Compound	Symmetry	Method	Cell volume V [Å³]	Number of atoms in the cell
LaYGa2O6	P4/mmm	GGA-PBEsol	112.1	10